With B3LYP, we obtain for layered monoclinic GeS<sub>2</sub> (remark: it relaxed far from the starting structure) a volume of the unit cell (Z = 16) of 2476 Å³. Calculations on ScNaP<sub>2</sub>Se<sub>6</sub> (P-31c, trigonal) with r²SCAN yield a volume of the unit cell of 531.4 Å³ and a number of formula units Z of 2. Calculations on Ta<sub>3</sub>Os<sub>5</sub>B<sub>2</sub> (tantalum osmium boride) (P4/mbm, tetragonal) with GGA-PBE yield a volume of the unit cell of 274.8 Å³, a number of atoms in the cell of 20 and a volume per atom of 13.74 Å³. Calculations on Nb<sub>9</sub>Ba<sub>4</sub>HO<sub>16</sub> (Cmmm, orthorhombic) with r²SCAN yield a volume of the unit cell of 1619 Å³ and a number of atoms in the cell of 120. Calculations on the Y-Sc-Zn compound YScZn<sub>2</sub> (P4/mmm, tetragonal) with HSEsol yield a volume of the unit cell (Z = 1) of 80.83 Å³. With GGA-PBEsol, we obtain for HfSiC<sub>2</sub> (P3m1, trigonal) a volume of the unit cell of 153.0 Å³, a number of formula units Z of 3 and a volume per atom of 12.75 Å³. Calculations on Nb4TaCN4 (P-6m2) with GGA-PBEsol yield a volume of the unit cell (10 atoms) of 107.6 Å³ and a volume per atom of 10.76 Å³. With EAM (force field), we obtain for the Ti-Pt-Pd compound Ti<sub>5</sub>Pt<sub>4</sub>Pd (P4/mmm, tetragonal) a volume of the unit cell (10 atoms) of 162.1 Å³ and a volume per atom of 16.21 Å³. With r²SCAN, we obtain for SnHg<sub>3</sub>S<sub>2</sub>F<sub>6</sub> (P-3m1, trigonal) a volume of the unit cell (Z = 1) of 223.0 Å³ and a volume per atom of 18.58 Å³. Calculations on PaSO (F-43m, cubic) with GGA-PBEsol yield a volume of the unit cell of 211.9 Å³, a number of formula units Z of 4 and a volume per atom of 17.66 Å³. Calculations on Li<sub>2</sub>MnF<sub>6</sub> (lithium manganese fluoride) (R32, rhombohedral) with r²SCAN yield a volume of the unit cell (hexagonal axes) of 2545 Å³ and a number of atoms in the cell of 81. Calculations on SnGeSi<sub>4</sub>O<sub>12</sub> (C222, orthorhombic) with GGA-PBE yield a volume of the unit cell (Z = 2) of 563.1 Å³. Calculations on the Cr-Mo compound CrMo (Pm-3m, cubic) with LAK yield a volume of the unit cell (Z = 1) of 28.24 Å³. With r²SCAN, we obtain for ZrTiMn2Ge2 (P-62m) a volume of the unit cell of 292.1 Å³ and a number of formula units Z of 3. With r²SCAN, we obtain for ZnIn8Bi2 (Immm) a volume of the unit cell (22 atoms) of 603.7 Å³. Calculations on Ti<sub>3</sub>PtSe<sub>8</sub> (titanium platinum selenide) (P-3m1, trigonal) with r²SCAN+D3(BJ) yield a volume of the unit cell of 262.7 Å³ and a number of atoms in the cell of 12.